Calculations on CsRbK2Pd2Te4 (C2) with GGA-PBEsol yield a cell volume (20 atoms) of 678.8 Å³ and a volume per atom of 33.94 Å³.
Calculations on ZrWC₂ (R-3m) with AM05 yield a unit-cell volume (hexagonal axes) of 134.7 Å³ and a number of atoms in the cell of 12.